DFT (r2SCAN) run on Cr2Ga [I4/mmm] finished: volume of the unit cell = 81.42 Å³, number of atoms in the cell = 6
MACE-MPA-0+D3(BJ) (machine-learned potential) run on rhombohedral LaAlO3 finished: unit-cell volume (hexagonal axes) = 328.3 Å³, number of atoms in the cell = 30
DFT (r2SCAN) run on monoclinic Hf1 Mo2 O6 [P21/c] finished: conventional cell volume = 206.8 Å³, number of formula units Z = 2
WC run on cubic Li2 Mg1 Si1 [F-43m] finished: cell volume = 257.5 Å³, number of formula units Z = 4
LAK run on IrCu2Al [F-43m] finished: unit cell volume (16 atoms) = 210.5 Å³
DFT (r2SCAN) run on Mg2CdSe3 [Cc] finished: volume of the unit cell (Z = 4) = 650.1 Å³
DFT (LDA) run on A15 V3Au [Pm-3n] finished: unit cell volume = 108.2 Å³, number of formula units Z = 2
r2SCAN+rVV10 run on orthorhombic Bi2Se3 [Pnma] finished: unit cell volume (20 atoms) = 569.0 Å³, volume per atom = 28.45 Å³
DFT (PBEsol) run on orthorhombic N3 Nb1 Ta2 [Imm2] finished: unit cell volume (Z = 4) = 269.9 Å³
DFT (PBEsol) run on rhombohedral B1 Be3 F16 K4 Li3 [R3c] finished: conventional cell volume (hexagonal axes, Z = 6) = 2480 Å³
DFT (PBEsol) run on trigonal Mg4 S3 Te1 [P3m1] finished: conventional cell volume = 199.3 Å³, number of formula units Z = 1
PET-OMat-S (machine-learned potential) run on NiAs-type MgSe finished: unit cell volume (Z = 2) = 83.86 Å³
MACE-MPA-0 (machine-learned potential) run on Co2Pt3PdNi2 [Pmm2] finished: volume of the conventional unit cell (8 atoms) = 108.2 Å³
SevenNet-0 (machine-learned potential) run on tetragonal Al3 Ni1 Rh2 [P4/mmm] finished: cell volume = 78.63 Å³, number of atoms in the cell = 6
HSE12s run on monoclinic Cu3 Pd3 Ti1 Y1 [Pm] finished: unit cell volume (Z = 1) = 123.7 Å³
r2SCAN+rVV10 run on orthorhombic Nd1 Pb1 Sb2 [Pmmn] finished: conventional cell volume (8 atoms) = 246.9 Å³